First-principles data

- La4O4Se3 [Amm2]: r2SCAN powder SHG coefficient 30.8 pm/V, maximum second-order NLO coefficient d for co-polarized fundamental and SH waves 55.1 pm/V, Miller's rule coefficient Δ 0.135 pm/V
- NaHg6F12 [R-3]: r2SCAN Re εr at 633 nm wavelength 1.4, ε2 at 633 nm 0.18
- CoMo2VP4 [P-3m1]: r2SCAN d(log moment)/d(log volume) 9.64, bulk modulus under hydrostatic loading 180 GPa
- TaW3Mo4 [Immm]: r2SCAN cell volume per atom 16.0 Å³ per atom